Calculated properties

compound & space group & method & result \\
\hline
rock salt PaAs & - & PBEsol + SOC & ħω_p 2.5 eV; rms electron speed at E_F 0.19 ×10⁶ m/s; ω_log 11 meV; Allen–Dynes root-mean-square phonon frequency ω_2 15 meV; EPC constant λ × second moment of the phonon energy ⟨ω²⟩ 19 meV²; median phonon energy weighted by α²F(ω)/ω 12 meV \\
Ir3Zr5 & P63/mcm & r²SCAN & a-axis plasma energy 2.0 eV; Drude plasma energy ħω_p in the c direction 3.8 eV \\